Computed values

We ran r²SCAN+U on Cu2MnSnO4 (C2/m) and found that its unit cell volume is 209.6 Å³ and its number of formula units Z is 2.
When Nb3WIr4Si4 (Pm) is calculated with MACE-MPA-0 (machine-learned potential), the unit cell volume is 176.6 Å³, the number of atoms in the cell is 12 and the volume per atom is 14.72 Å³.
When NaCdI3 (C2/m) is calculated with vdW-DF2, the unit cell volume is 806.3 Å³ and the number of atoms in the cell is 20.
When Ti2NbC (C2/m) is calculated with MACE-MPA-0 (machine-learned potential), the unit cell volume is 114.7 Å³ and the number of atoms in the cell is 8.
We ran PET-MAD-S 1.6 (machine-learned potential) on Sc3GaN4 (Cmmm) and found that its unit cell volume is 174.3 Å³, its number of formula units Z is 2 and its volume per atom is 10.89 Å³.
We ran optB88-vdW on Ba2PtAl2 (R-3m) and found that its unit cell volume (hexagonal axes) is 503.4 Å³ and its number of formula units Z is 3.
When Y5Re2O12 (C2/m) is calculated with DFT-r2SCAN, the unit cell volume (38 atoms) is 497.0 Å³ and the volume per atom is 13.08 Å³.
We ran DFT-PBEsol on AgBiSb2Te4 (Pmmm) and found that its unit cell volume is 234.0 Å³ and its number of atoms in the cell is 8.
When NiCu2Zn (P4/mmm) is calculated with DFT-PBE, the unit cell volume is 48.22 Å³ and the number of formula units Z is 1.
We ran rev-vdW-DF2 on CrPtTe4 (P2/m) and found that its unit cell volume (Z = 1) is 153.0 Å³.
We ran HISS on Cu2InGaS4 (I-4) and found that its unit cell volume (16 atoms) is 319.2 Å³.
We ran r²SCAN+D3(BJ) on MgCd2ZnTe4 (I-4) and found that its unit cell volume is 519.8 Å³, its number of atoms in the cell is 16 and its volume per atom is 32.49 Å³.
When CsSbF4 (C2) is calculated with SevenNet-0 (machine-learned potential), the unit cell volume (Z = 2) is 278.3 Å³ and the volume per atom is 23.19 Å³.
When K3SnTe3 (C2/m) is calculated with r²SCAN+rVV10, the unit cell volume (Z = 4) is 1111 Å³.
When Pb3SnTe4 (P4/mmm) is calculated with MACE-MPA-0 (machine-learned potential), the unit cell volume is 278.1 Å³ and the number of formula units Z is 1.
When Ge3Si (P-4m2) is calculated with revPBE, the unit cell volume is 95.94 Å³, the number of formula units Z is 1 and the volume per atom is 23.98 Å³.
We ran MACE-MPA-0 (machine-learned potential) on BaCaAu2As2 (P-3m1) and found that its unit cell volume (6 atoms) is 152.2 Å³.
When CaRhNiGa2 (I-4m2) is calculated with SevenNet-l3i5 (machine-learned potential), the unit cell volume (Z = 2) is 180.1 Å³.
When Pd6Se (R-3m) is calculated with DFT-r2SCAN, the unit cell volume (hexagonal axes) is 323.1 Å³, the number of formula units Z is 3 and the volume per atom is 15.39 Å³.
We ran DFT-r2SCAN on ZrTa2N (P4/nmm) and found that its unit cell volume is 123.2 Å³ and its number of formula units Z is 2.
We ran MACE-MPA-0 (machine-learned potential) on Ti6SiC2 (P-6) and found that its unit cell volume is 113.6 Å³ and its number of atoms in the cell is 9.
We ran HISS on CdZn4S5 (R3m) and found that its unit cell volume (hexagonal axes) is 618.1 Å³ and its number of formula units Z is 3.
When paramontroseite VO2 is calculated with DFT-PBEsol, the unit cell volume is 125.0 Å³ and the number of formula units Z is 4.
We ran DFT-PBE on YSc2N3 (P-3m1) and found that its unit cell volume (Z = 1) is 75.29 Å³.
We ran r²SCAN+rVV10 on NbSeS (P63mc) and found that its unit cell volume is 125.5 Å³ and its number of formula units Z is 2.
When TaReS2Te2 (P-6m2) is calculated with rev-vdW-DF2, the unit cell volume (6 atoms) is 128.8 Å³ and the volume per atom is 21.47 Å³.
When Mn(OH)4 (Pc) is calculated with r²SCAN+rVV10, the unit cell volume (Z = 2) is 126.0 Å³.
When wurtzite GaAs is calculated with PW91, the unit cell volume is 95.57 Å³ and the number of atoms in the cell is 4.
When Cs2K2SnGeF12 (C2) is calculated with DFT-r2SCAN, the unit cell volume is 783.8 Å³ and the number of formula units Z is 2.
When LiN3 (C2/m) is calculated with PBE+D3, the unit cell volume (Z = 2) is 86.48 Å³.
When B2 NiAl (Pm-3m) is calculated with DFT-PBE, the unit cell volume (2 atoms) is 24.22 Å³ and the volume per atom is 12.11 Å³.
We ran DFT-r2SCAN on PaIr3B (Pm-3m) and found that its unit cell volume is 76.80 Å³, its number of atoms in the cell is 5 and its volume per atom is 15.36 Å³.